According to r2SCAN+rVV10, a MgB4(101)/Ge(100) stack has a work of separation of 2.10 J/m², a shortest distance across of 2.05 Å and an interface dipole of -1.46 eV.
According to r2SCAN, Sc2Pd2Ga3Ge [Cm] has a volume of 16.8 Å³ per atom.
According to r2SCAN, AgAu5Zn6 [Immm] has a states at the Fermi level per eV per atom of its element (Ag 4d) of 0.030, a states at the Fermi level per eV per atom of its element (Au 5d) of 0.049 and a states at the Fermi level per eV per atom of its element (Zn 3d) of 0.004.
At the r2SCAN level, Al2CTe [I-42d] shows a powder d of 18.7 pm/V, a largest d with pump and harmonic polarised alike of 25.5 pm/V and a Miller ratio of 0.047 pm/V.
At the r2SCAN+rVV10 level, a Te(10-10)/AlInAs2(001) [zincblende (100)] stack shows a work of separation of 0.714 J/m², a shortest distance across of 2.66 Å and an interface dipole of 0.205 eV.
At the r2SCAN level, Pd3Cu5Au3 [Cm] shows an elastic constant (C11) of 222 GPa, an elastic constant (C12) of 155 GPa, an elastic constant (C13) of 119 GPa, an elastic constant (C22) of 193 GPa, an elastic constant (C23) of 148 GPa and an elastic constant (C33) of 232 GPa.
According to HSE06, Li3TaSe2Te2 [Cmm2] ([010] axis strained uniaxially by -0.75%) has a computed band gap of 2.81 eV.
At the r2SCAN level, hexagonal dysprosium hydroxide shows a mean Bader basin volume (Dy) of 12.6 Å³, a mean Bader basin volume (O) of 13.0 Å³ and a mean Bader basin volume (H) of 2.7 Å³.
According to r2SCAN with HSE06 band edges, a Zn vacancy (V_Zn) in AgZn3GaS5 [P1] (site at 0.01 0.79 0.41, multiplicity 1, Wyckoff letter a) (remark: further charges may be stable) has an emission width at 300 K (electron capture at charge -1) of 0.30 eV.
At the r2SCAN+rVV10 level, Sn5AsTe4 [I4/mmm] shows a volume of 29.9 Å³ per atom.
At the r2SCAN level, Hf3Ti2TaN6 [R3m] shows an energy of formation of -1.78 eV per atom.
According to r2SCAN+rVV10, the RuAl(110)/NbC(001) interface has a work of separation of 2.99 J/m², a work of adhesion (at most twice the metal's surface energy) of 2.99 J/m², a contact angle of 83.9 degrees and a spacing of 1.62 Å.
According to r2SCAN, SrCaAg2 [P4/mmm] has a colour CIELAB (L*) of 77, a colour CIELAB (a*) of -5, a colour CIELAB (b*) of 1 and a colour CIELAB (C*) of 5.
At the r2SCAN+rVV10 level, Tl(H2)(SeH) [P21/c] shows an electron mass (normal to the ab plane) of 0.30 m_e, an electron mass (along a) of 1.4 m_e and an electron mass (along b) of 1.6 m_e.
According to r2SCAN, Zr4CoAu [P4/mcc] has a net moment of 0.00 μB per atom.
At the r2SCAN+U+rVV10 level, KSn2VCl8 [P-1] shows a net moment of 0.17 μB per atom.